Computed values

ScCo4Sn6 [I-42m] / DFT (r2SCAN) / number of electrons in occupied 5p states per Sn atom 2.7 / centre of gravity of the occupied Sn 5p states with respect to the Fermi energy -3.81 eV